1. Ba3FeNbO7 (#107): r2SCAN largest local moment 3.70 μB, saturation magnetic polarisation Js 0.00 T, energy gain of the FM state over the most stable alternative spin configuration -189 meV per magnetic atom